{"compound": "calcite calcium carbonate", "system": "O(1s) photoemission peak, reference: IrO2, in space group 136", "method": "r2SCAN meta-GGA", "binding energy from the valence band top [eV]": 530.00, "binding energy shift [eV]": 0.00, "initial state part of the shift [eV]": -2.98, "screening part of the shift [eV]": 2.98}